First-principles data

Crystal & Symmetry & System & Theory & Result \\
\hline
IrPtO4 & Cmmm, No. 65 & - & optB86b-vdW & near-Fermi-level density of states (DOS, window half-width ≈ 0.4 eV) 0.572 states/eV per atom; largest atomic spin magnetic moment 0.000 Bohr magnetons \\
Pt4Ag4MgPb3 & Pmm2 & - & LDA & near-Fermi-level density of states (DOS, window half-width ≈ 0.4 eV) 0.492 states/eV per atom \\
AlB2-type TaB2 & P6/mmm, No. 191 & ε_biaxial = +0.75%, strain plane (0001) & PBE & near-Fermi-level density of states (DOS, window half-width ≈ 0.4 eV) 0.329 states/eV per atom \\
Ti2VTa2C5 & R-3m & Pb substituting for Ta, 16.7% Pb & PBEsol & near-Fermi-level density of states (DOS, window half-width ≈ 0.4 eV) 0.341 states/eV per atom \\
Bi3Se4 & - & Se-site Cl (Cl_Se) (3-fold site) in a sheet, 1-in-16 replacement & PBE & near-Fermi-level density of states (DOS, window half-width ≈ 0.4 eV) 0.371 states/eV per atom \\
Li & Im-3m, No. 229 & initial structure: I-43d & PBEsol & near-Fermi-level density of states (DOS, window half-width ≈ 0.4 eV) 0.477 states/eV per atom; total energy with respect to the body-centered cubic phase 0.57 meV/atom \\
CuZnO2 & P3m1, No. 156 & - & r²SCAN & near-Fermi-level density of states (DOS, window half-width ≈ 0.4 eV) 0.689 states/eV per atom \\
Ta4WTiC6 & C2/m, No. 12 & +1.2% biaxial strain parallel to (100) & revTPSS & near-Fermi-level density of states (DOS, window half-width ≈ 0.4 eV) 0.332 states/eV per atom \\
Hf2CN & Cm, No. 8 & - & PBE & near-Fermi-level density of states (DOS, window half-width ≈ 0.4 eV) 0.341 states/eV per atom; relative energy vs. C2/m ordering -4.304 meV/atom \\
CsCl-type TaW & - & superlattice period 1 + 1 & PBEsol & near-Fermi-level density of states (DOS, window half-width ≈ 0.4 eV) 0.665 states/eV per atom; direction-averaged Drude plasma frequency 8.218 eV; (ρλ)_avg over directions 6.178 10⁻¹⁶ Ω m² \\
CaCu5-type SrCu5 & P6/mmm, No. 191 & - & r2SCAN+D3(BJ) & near-Fermi-level density of states (DOS, window half-width ≈ 0.4 eV) 0.400 states/eV per atom \\
RuOsSi2 & P4/mmm, No. 123 & - & PBEsol & near-Fermi-level density of states (DOS, window half-width ≈ 0.4 eV) 0.151 states/eV per atom; shear modulus (VRH average) 128.9 GPa; Hill-averaged Young's modulus 337.8 GPa; highest zone-center phonon frequency of the computed cell 333.3 cm-1; ΔH_mix relative to OsSi (Pm-3m) and RuSi (Pm-3m) 2.932 meV/atom; Voigt-Reuss-Hill Poisson ratio ν_VRH 0.310 \\
BaSrPd4As4 & Cmmm, No. 65 & - & PBEsol & near-Fermi-level density of states (DOS, window half-width ≈ 0.4 eV) 0.446 states/eV per atom \\
breithauptite (NiSb) & P6_3/mmc, No. 194 & Sb-site Sn (Sn_Sb), 1-in-16 replacement & vdW-DF-cx & near-Fermi-level density of states (DOS, window half-width ≈ 0.4 eV) 0.523 states/eV per atom \\
FeCoB2 & Pmma, No. 51 & superlattice period 1 + 1 & PBE & near-Fermi-level density of states (DOS, window half-width ≈ 0.4 eV) 0.659 states/eV per atom; spin polarization near the Fermi level -24.45 %; largest atomic spin magnetic moment 0.927 Bohr magnetons \\
VNb2TaO8 & Cmm2, No. 35 & -1% biaxial strain parallel to (001) & r²SCAN & near-Fermi-level density of states (DOS, window half-width ≈ 0.4 eV) 0.307 states/eV per atom; spin polarization near the Fermi level 73.87 %; largest atomic spin magnetic moment 2.299 Bohr magnetons; energy relative to the unstrained structure 2.664 meV/atom; ⟨σ_∥⟩ (tension positive) -3.492 GPa \\